Simulation summary

| Formula | Space group | Theory | Result |
|---|---|---|---|
| LiYNiSi | F-43m, #216 | r2SCAN50 | cell volume V 234.7 Å³; number of formula units Z 4 |
| ScGaAl₂N₄ | Pm, #6 | r²SCAN | cell volume V 92.73 Å³; number of formula units Z 1 |
| HfZrTiO₆ | P3m1, #156 | MACE-MPA-0 (machine-learned potential) | volume of the unit cell 95.24 Å³; number of formula units Z 1; volume per atom 10.58 Å³ |
| Mg₂BeZn₂Te₅ | I-4m2, #119 | optB86b-vdW | cell volume V (20 atoms) 586.1 Å³; volume per atom 29.30 Å³ |
| Li₂PuO₃ | Cmmm, #65 | r²SCAN | volume of the conventional unit cell (12 atoms) 148.6 Å³ |
| Bi₃TeSe₂ | P-3m1, #164 | HSE06+D3 | cell volume V (Z = 2) 353.9 Å³ |
| Co₂CuAl₄ | I4/mmm, #139 | EAM (force field) | conventional cell volume 199.4 Å³; number of atoms in the cell 14 |
| Hf₄RhGa | I422, #97 | r²SCAN | unit cell volume 231.0 Å³; number of atoms in the cell 12 |
| (SOCl2)2(Cl2) | C2/m | r²SCAN | volume of the conventional unit cell (Z = 2) 578.8 Å³ |
| Sr₂AuP | R3m, #160 | PBEsol+D3(BJ) | unit cell volume (hexagonal axes) 349.2 Å³; number of formula units Z 3 |
| La6Co13In | I4/mcm | r²SCAN | unit cell volume 1526 Å³; number of atoms in the cell 80 |
| rubidium dibromoiodide (RbIBr₂) | R-3m, #166 | HSE | unit cell volume (hexagonal axes, 12 atoms) 668.4 Å³ |